## MnCrO4 (Cmmm)
PET-OMat, quasi-harmonic to first order, on a structure that the potential relaxed and DFT didn't results
average linear thermal expansion coefficient at 300 K (machine-learning potential): 10.9 ppm/°C
mean αL (ML potential, 300–1000 K): 13.4 ppm/°C
average Grüneisen parameter at 300 K from a machine-learning potential: 1.90
(∂P/∂T)_V at 300 K from a machine-learned interatomic potential: 5.94 MPa/K
MLIP-predicted coefficient of thermal expansion αa at 300 K: 13.2 ppm/°C
coefficient of thermal expansion in the b direction at 300 K calculated with a machine learning interatomic potential: 14.3 ppm/°C

## U4Os7Si6 (Im-3m)
PET-OMat, quasi-harmonic to first order (on a structure that the potential relaxed and DFT didn't) results
average linear thermal expansion coefficient at 300 K (machine-learning potential): 6.7 ppm/°C
mean αL (ML potential, 300–1000 K): 7.1 ppm/°C
average Grüneisen parameter at 300 K from a machine-learning potential: 1.81
MLIP-predicted coefficient of thermal expansion αa at 300 K: 6.7 ppm/°C
coefficient of thermal expansion in the b direction at 300 K calculated with a machine learning interatomic potential: 6.7 ppm/°C
αc (300 K, MLIP): 6.7 ppm/°C

## Dy2NiAs2 (P6_3/mmc)
PET-OMat, quasi-harmonic to first order (on a structure that the potential relaxed and DFT didn't) results
average linear thermal expansion coefficient at 300 K (machine-learning potential): 9.1 ppm/°C
mean αL (ML potential, 300–1000 K): 9.5 ppm/°C
average Grüneisen parameter at 300 K from a machine-learning potential: 1.32
MLIP-predicted coefficient of thermal expansion αa at 300 K: 17.0 ppm/°C
coefficient of thermal expansion in the b direction at 300 K calculated with a machine learning interatomic potential: 17.0 ppm/°C
αc (300 K, MLIP): -6.5 ppm/°C

## La2Cd17 (R-3m)
a learned potential, quasi-harmonic to first order, on a structure that the potential relaxed and DFT didn't results
average linear thermal expansion coefficient at 300 K (machine-learning potential): 20.2 ppm/°C
average Grüneisen parameter at 300 K from a machine-learning potential: 2.23
(∂P/∂T)_V at 300 K from a machine-learned interatomic potential: 4.07 MPa/K
MLIP-predicted coefficient of thermal expansion αa at 300 K: 21.0 ppm/°C
coefficient of thermal expansion in the b direction at 300 K calculated with a machine learning interatomic potential: 21.0 ppm/°C
αc (300 K, MLIP): 18.5 ppm/°C